First-principles data

r2SCAN run on CuSTl in P4/nmm finished: volume of the unit cell (Z = 2) = 127.9 Å³
r2SCAN run on NaSrIrH6 in F-43m finished: unit cell volume (36 atoms) = 413.6 Å³
r2SCAN run on Cu5SbSi in P4/mmm finished: unit cell volume (7 atoms) = 98.56 Å³, volume per atom = 14.08 Å³
PBEsol+D3(BJ) run on AlSb in F-43m finished: unit-cell volume (8 atoms) = 225.8 Å³
r2SCAN+rVV10 run on Rb2SnTeS5 in Cmc21 finished: unit cell volume = 1049 Å³, number of atoms in the cell = 36
r2SCAN+rVV10 run on cobalt tellurite in Pnma finished: volume of the unit cell = 235.8 Å³, number of atoms in the cell = 20
r2SCAN+rVV10 run on ordered TlI0.5Cl0.5 in P4/mmm finished: cell volume = 127.3 Å³, number of atoms in the cell = 4, volume per atom = 31.83 Å³
r2SCAN run on DyPdBi in F-43m finished: cell volume (Z = 4) = 296.5 Å³
PBE run on Cs5Te3Tl in Cm finished: conventional cell volume (18 atoms) = 1035 Å³, volume per atom = 57.48 Å³
r2SCAN run on GeNbTa in Pnma finished: unit cell volume (12 atoms) = 204.2 Å³, volume per atom = 17.02 Å³
PBEsol run on B8Nb3Zr in P6/mmm finished: unit cell volume (12 atoms) = 111.8 Å³, volume per atom = 9.321 Å³
r2SCAN run on F7GaZn2 in P-1 finished: cell volume V = 227.0 Å³, number of atoms in the cell = 20